According to GGA-PBEsol, Au3HfNaTe4 (space group P-43m, no. 215) has a cell volume (Z = 1) of 271.0 Å³ and a volume per atom of 30.12 Å³.
At the GGA-PBEsol level, AlGaS8W2 (space group Cm, no. 8) shows a unit-cell volume (24 atoms) of 431.6 Å³.
According to r2SCAN+U, MnO6OsY (space group P312, no. 149) has a cell volume of 107.5 Å³ and a number of formula units Z of 1.
According to r2SCAN+rVV10, AsSc (space group P63/mmc, no. 194) has a volume of the conventional unit cell of 99.52 Å³, a number of atoms in the cell of 4 and a volume per atom of 24.88 Å³.
According to rev-vdW-DF2, Pt5Se9Te (space group Cm, no. 8) has a unit cell volume of 630.8 Å³ and a number of atoms in the cell of 30.
According to PET-OMat-S (machine-learned potential), Fe2As (space group P4/nmm) has a volume of the conventional unit cell (Z = 2) of 80.21 Å³ and a volume per atom of 13.37 Å³.
According to GGA-PBEsol, IrFe8 (space group I4/mmm) (remark: doubtful) has a cell volume (18 atoms) of 192.0 Å³ and a volume per atom of 10.66 Å³.
According to r2SCAN+rVV10, CaO6V2 (space group C2/m, no. 12) has a volume of the unit cell of 242.1 Å³ and a number of formula units Z of 2.
At the GGA-PBEsol level, Co5MnTa4V2 (space group Amm2, no. 38) shows a cell volume (Z = 2) of 308.1 Å³ and a volume per atom of 12.84 Å³.
At the r2SCAN meta-GGA level, N6WZr3 (space group I213, no. 199) shows a cell volume V (80 atoms) of 1001 Å³.
At the r2SCAN+U+rVV10 level, Cu2I8Pu (space group C2/m, no. 12) shows a volume of the unit cell (22 atoms) of 864.2 Å³.
At the SCAN+rVV10 level, AlIr2Mo (space group P4/mmm, no. 123) shows a volume of the unit cell of 54.66 Å³ and a number of atoms in the cell of 4.
At the GGA-PBEsol level, Pt3Rb2Se4 (space group Fmmm, no. 69) shows a unit cell volume of 970.9 Å³ and a number of atoms in the cell of 36.
At the N12 level, Ga2HfPd (space group P4/mmm, no. 123) shows a volume of the conventional unit cell of 64.69 Å³ and a number of atoms in the cell of 4.
According to HSEsol, Cd2In2S8Zn3 (space group F222, no. 22) has a unit cell volume (Z = 4) of 1354 Å³.
According to PET-OMat-S (machine-learned potential), Al2CoMnPd2Ti2 (space group P-4m2, no. 115) has a conventional cell volume of 110.8 Å³ and a number of atoms in the cell of 8.
According to DFT-LDA, RhRu2 (space group C2/c, no. 15) has a conventional cell volume of 157.0 Å³ and a number of atoms in the cell of 12.
According to PET-OMAD-S (machine-learned potential), fcc Pb has a unit-cell volume (4 atoms) of 120.2 Å³.
According to r2SCAN meta-GGA, AgCuO (space group Cmme, no. 67) has a unit cell volume (Z = 4) of 181.0 Å³.
According to GGA-PBEsol, CdHg4S5 (space group I-4, no. 82) has a volume of the conventional unit cell (20 atoms) of 507.6 Å³.
According to r2SCAN meta-GGA, orthorhombic Cu2GeMnS4 has a cell volume of 304.3 Å³ and a number of formula units Z of 2.
At the r2SCAN+rVV10 level, Sr(SCN)2 (space group C2/c) shows a unit cell volume (28 atoms) of 520.8 Å³.
According to r2SCAN meta-GGA, GaHfPt (space group F-43m, no. 216) has a volume of the conventional unit cell of 235.4 Å³ and a number of formula units Z of 4.
At the GGA-PBEsol level, Cr2PdTe6 (space group P-31m, no. 162) shows a cell volume (Z = 1) of 218.5 Å³.